Calculated properties

Formula  Space group  Functional  Excess enthalpy over a mechanical mixture of P6/mmm FeIn and P6/mmm FePb [meV/atom]  Poisson's ratio νH in the Hill approximation  Longitudinal wave velocity of the polycrystalline aggregate [km s⁻¹]  Shear sound speed (polycrystalline) [km s⁻¹]  Debye temperature from elastic constants [K]
Fe6InPb5  Imm2  PBEsol  -16.56  0.274  3.696  2.061  257.3